Computed values

1. ordered ScTiSb0.5As0.5 [I4mm, no. 107]: r²SCAN shear modulus G 62.2 GPa, E-modulus 155 GPa, Poisson coefficient 0.25, ρ_calc 5.43 g/cm³, bulk modulus 101 GPa, universal anisotropy index (5G_V/GR + KV/KR − 6) 0.60
2. Pt2RuMg8 [Immm, no. 71]: r²SCAN shear modulus G 36.0 GPa, E-modulus 94.0 GPa, Poisson coefficient 0.31, ρ_calc 5.81 g/cm³, bulk modulus 80.2 GPa, universal anisotropy index (5G_V/GR + KV/KR − 6) 0.57
3. PdRuMo2 [I4/mmm, no. 139]: r²SCAN shear modulus G 138 GPa, E-modulus 355 GPa, Poisson coefficient 0.29, ρ_calc 11.3 g/cm³, bulk modulus 278 GPa, universal anisotropy index (5G_V/GR + KV/KR − 6) 1.2
4. ordered ScTe0.5Se0.5 [R-3m, no. 166]: r²SCAN shear modulus G 36.7 GPa, E-modulus 94.9 GPa, Poisson coefficient 0.29, ρ_calc 5.39 g/cm³, bulk modulus 76.5 GPa, universal anisotropy index (5G_V/GR + KV/KR − 6) 2.2